First-principles data

r2SCAN + SOC gives V6Cr5Si (space group Immm, No. 71) a magnetocrystalline anisotropy energy per unit volume of 0.0083 MJ/m³, an E_MAE of 0.0007 meV per magnetic atom and a magnetic polarization J (spin only) of 0.07 T.
r2SCAN + SOC predicts that Fe3Ni2Rh3 (space group Immm, No. 71) has a magnetocrystalline anisotropy energy per unit volume of 0.98 MJ/m³, an E_MAE of 0.12 meV per magnetic atom, an anisotropy field of 1.5 T, a hardness parameter κ of 0.67, a theoretical maximum energy product of 548 kJ/m³ and a magnetic polarization J (spin only) of 1.66 T.
r2SCAN + SOC gives Nb2Co3Ir (space group P63/mmc, No. 194) a magnetocrystalline anisotropy energy per unit volume of -7.12 MJ/m³ and an E_MAE of -1.2 meV per magnetic atom.
r2SCAN + SOC gives Cr2NiIr9 (space group P4/mmm, No. 123) a magnetocrystalline anisotropy energy per unit volume of -3.07 MJ/m³, an E_MAE of -1.0 meV per magnetic atom and a magnetic polarization J (spin only) of 0.09 T.
r2SCAN + SOC gives ScMnB4 (space group Pbam, No. 55) a magnetocrystalline anisotropy energy per unit volume of 0.12 MJ/m³ and an E_MAE of 0.039 meV per magnetic atom.
r2SCAN + SOC gives Na4IrO4 (space group I4/m) a magnetocrystalline anisotropy energy per unit volume of 20.1 MJ/m³ and an E_MAE of 15 meV per magnetic atom.
r2SCAN + SOC gives MoMn4Al (space group F-43m, No. 216) a magnetocrystalline anisotropy energy per unit volume of 1.26 MJ/m³ and an E_MAE of 0.16 meV per magnetic atom.
r2SCAN + SOC gives MnNb3Se6 (space group P6322, No. 182) a magnetocrystalline anisotropy energy per unit volume of -0.42 MJ/m³, an E_MAE of -0.55 meV per magnetic atom and a magnetic polarization J (spin only) of 0.24 T.
r2SCAN + SOC gives MgMn2(BO3)2 (space group R3, No. 146) a magnetocrystalline anisotropy energy per unit volume of -0.23 MJ/m³ and an E_MAE of -0.078 meV per magnetic atom.
r2SCAN + SOC gives Ni5Rh4Ir (space group C2/m, No. 12) a magnetocrystalline anisotropy energy per unit volume of 3.64 MJ/m³, an E_MAE of 0.28 meV per magnetic atom, an anisotropy field of 13 T, a hardness parameter κ of 3.13, a theoretical maximum energy product of 92 kJ/m³ and a magnetic polarization J (spin only) of 0.68 T.
r2SCAN + SOC predicts that Co2WGa (space group P4/mmm, No. 123) has a magnetocrystalline anisotropy energy per unit volume of 0.43 MJ/m³ and an E_MAE of 0.067 meV per magnetic atom.
r2SCAN + SOC predicts that Fe2CoNi3 (space group Cmmm) has a magnetocrystalline anisotropy energy per unit volume of 0.27 MJ/m³, an E_MAE of 0.019 meV per magnetic atom, an anisotropy field of 0.39 T, a hardness parameter κ of 0.34, a theoretical maximum energy product of 422 kJ/m³ and a magnetic polarization J (spin only) of 1.74 T.